Calculated properties

With r²SCAN, we obtain for SrAg2Si2 [I4/mmm] an E_hull of 9 meV atom⁻¹, an atomisation energy per atom of 3.68 eV atom⁻¹, a N(E_F) of 0.28 per eV per atom, a band-structure Sommerfeld coefficient γ_band of 3.25 mJ/(mol K²) and a volumetric mass density of 5.91 g/cm^3. In the lab, it shows a density of 5.94 g/cm³ (ThCr2Si2 type, X-ray density, X-ray diffraction).
Calculations on TaVGe [P4/nmm] with PBEsol+DMFT yield a Sommerfeld coefficient of 4.479 mJ/(mol K²).
Calculations on MgIn2Ru3Co6C3 [C2/m] with PBEsol+DMFT yield a Sommerfeld coefficient of 63.06 mJ/(mol K²).
Calculations on Pd9InSn2 [P4/mmm] with r²SCAN yield an E_hull of 12 meV atom⁻¹, an atomisation energy per atom of 4.31 eV atom⁻¹, a N(E_F) of 0.56 per eV per atom, a band-structure Sommerfeld coefficient γ_band of 16.0 mJ/(mol K²), a volumetric mass density of 11.32 g/cm^3 and an E_form (SOC) of -0.485 eV atom⁻¹.
With r²SCAN, we obtain for LaCrGe3 [P63/mmc] a heat capacity at constant volume (50 K) of 38.5 J/(mol K), a heat capacity at constant volume (100 K) of 83.5 J/(mol K), a heat capacity at constant volume (200 K) of 111.5 J/(mol K), a heat capacity at constant volume (298 K) of 118.5 J/(mol K), a heat capacity at constant volume (600 K) of 123.0 J/(mol K) and a heat capacity at constant volume (1000 K) of 124.0 J/(mol K).
Calculations on GdCo3B2 [P6/mmm] with PBEsol+DMFT yield a Sommerfeld coefficient of 8.844 mJ/(mol K²).
Calculations on ordered GeTe0.5Se0.5 [Pm] with r²SCAN+rVV10 yield an E_hull of 58 meV atom⁻¹, an atomisation energy per atom of 3.43 eV atom⁻¹, a N(E_F) of 0.003 per eV per atom, a band-structure Sommerfeld coefficient γ_band of 0.014 mJ/(mol K²), a volumetric mass density of 5.73 g/cm^3 and an E_form (SOC) of -0.093 eV atom⁻¹.
Calculations on CaNi2Al [P4/mmm] with PBEsol+DMFT yield a Sommerfeld coefficient of 6.328 mJ/(mol K²).
Calculations on Bi2HfF11 [Ibam] with r²SCAN yield an E_hull of 85 meV atom⁻¹, an atomisation energy per atom of 4.38 eV atom⁻¹, a N(E_F) of 0.22 per eV per atom, a band-structure Sommerfeld coefficient γ_band of 7.3 mJ/(mol K²), a volumetric mass density of 6.13 g/cm^3 and an E_form (SOC) of -2.816 eV atom⁻¹.
With r²SCAN, we obtain for Y4Ru3Rh [P4/mmm] an E_hull of 20 meV atom⁻¹, an atomisation energy per atom of 5.55 eV atom⁻¹, a N(E_F) of 0.53 per eV per atom, a band-structure Sommerfeld coefficient γ_band of 10.00 mJ/(mol K²) and a volumetric mass density of 8.08 g/cm^3.
Calculations on RhAu4Zn5 [P4/mmm] with r²SCAN yield an E_hull of 21 meV atom⁻¹, an atomisation energy per atom of 2.93 eV atom⁻¹, a N(E_F) of 0.25 per eV per atom, a band-structure Sommerfeld coefficient γ_band of 5.9 mJ/(mol K²), a volumetric mass density of 13.36 g/cm^3 and an E_form (SOC) of -0.286 eV atom⁻¹.
Calculations on Bi5S7 [C2/m] with r²SCAN+rVV10 yield an E_hull of 69 meV atom⁻¹, an atomisation energy per atom of 3.23 eV atom⁻¹, a N(E_F) of 0.31 per eV per atom, a band-structure Sommerfeld coefficient γ_band of 8.9 mJ/(mol K²), a volumetric mass density of 6.84 g/cm^3 and an E_form (SOC) of -0.277 eV atom⁻¹.
Calculations on La2TiRh4Ge3 [P-4m2] with r²SCAN yield an E_hull of 6 meV atom⁻¹, an atomisation energy per atom of 5.54 eV atom⁻¹, a N(E_F) of 0.52 per eV per atom, a band-structure Sommerfeld coefficient γ_band of 12.2 mJ/(mol K²) and a volumetric mass density of 8.50 g/cm^3.
Calculations on Co2Pt [I4/mmm] with PBEsol+DMFT yield a Sommerfeld coefficient of 58.92 mJ/(mol K²).
Calculations on CaNiSi2O6 [C2/c] with r²SCAN+U yield a heat capacity at constant volume (50 K) of 15 J/(mol K), a heat capacity at constant volume (100 K) of 59 J/(mol K), a heat capacity at constant volume (200 K) of 127 J/(mol K), a heat capacity at constant volume (298 K) of 167 J/(mol K), a heat capacity at constant volume (600 K) of 219 J/(mol K) and a heat capacity at constant volume (1000 K) of 237 J/(mol K).
Calculations on Ag3As [Pm-3m] with r²SCAN yield an E_hull of 97 meV atom⁻¹, an atomisation energy per atom of 2.77 eV atom⁻¹, a N(E_F) of 0.30 per eV per atom, a band-structure Sommerfeld coefficient γ_band of 2.84 mJ/(mol K²) and a volumetric mass density of 9.38 g/cm^3.